crystal & symmetry & functional & result \\
\hline
trigonal Cu$_2$Ge$_2$MoTe$_5$ & P312, trigonal & r²SCAN+rVV10 & ρ 6.28 g/cm^3; energy relative to competing phases 99 meV per atom; E$_{coh}$ per atom 3.55 eV/atom; N(E$_F$) 0.03 per eV per atom \\
Mn2FeGe3 & Cmmm & r2SCAN meta-GGA & interband part of Im ε(ω) at a photon energy of 3 eV 13; interband part of Im ε(ω) at a photon energy of 5 eV 12 \\